LiBePO$_4$ (lithium beryllium phosphate) (R3, rhombohedral) | r2SCAN meta-GGA | calculated direct band gap 7.17 eV
F$_6$HgLaNa (P3, trigonal) | r2SCAN meta-GGA | effective mass of electrons 0.71 mₑ
Au$_4$Ge$_3$SiSr$_2$ (P-4m2, tetragonal) | r2SCAN meta-GGA | 5d orbital population per Au atom (occupied states) 9.6 | centroid of the occupied Au 5d PDOS (E$_F$ = 0) -5.20 eV | 4s orbital population per Ge atom (occupied states) 1.7 | centroid of the occupied Ge 4s PDOS (E$_F$ = 0) -8.56 eV | 4p orbital population per Ge atom (occupied states) 3.3 | centroid of the occupied Ge 4p PDOS (E$_F$ = 0) -3.23 eV
Hf$_2$InN (P6$_3$/mmc, hexagonal) | r2SCAN meta-GGA | optical dielectric constant (real part, 633 nm) 5.6 | ε″(633 nm) 20
Mn$_3$O$_{16}$P$_4$Sn (Pm, monoclinic) | r2SCAN+U | atomic volume 12.0 Å^3/atom
LaZnB5O10 (P21/c), (10-1) surface, ending in O over B (out of BO2), 2 O (out of BO2) and O, from the bulk band edges | r2SCAN meta-GGA | CBM depth below vacuum 2.12 eV
CGe$_3$Pb$_2$Zr$_2$ (Pmm2, orthorhombic) | DFT (PBEsol) | lowest zone-center optical phonon frequency (negative if imaginary) -104.3 cm⁻¹
RbNdSe2 (R-3m), at 300 K | r2SCAN+rVV10 | third-order anharmonic force in classically sampled thermal configurations as a percent of the harmonic force 22 | percent of heat-carrying phonon scattering due to four-phonon processes 10 | tunnelling contribution as a percentage of thermal conductivity 2